DFT results

- γ-TeO<sub>2</sub>: r²SCAN stabilization energy due to electron self-trapping 0.62 eV, electron polaron level depth (E<sub>CBM</sub> − ε<sub>pol</sub>) 2.09 eV
- Ag5CuV2O8 (P1): r²SCAN (remark: no self-trapped carrier was found) stabilization energy due to electron self-trapping 0.00 eV
- Cu<sub>2</sub>ZnGeO<sub>4</sub> (P2/c): r²SCAN (remark: no self-trapped carrier was found) stabilization energy due to electron self-trapping 0.00 eV
- ScNb<sub>3</sub>O<sub>6</sub> (P6<sub>3</sub>/mcm): r²SCAN (remark: no self-trapped carrier was found) stabilization energy due to electron self-trapping 0.00 eV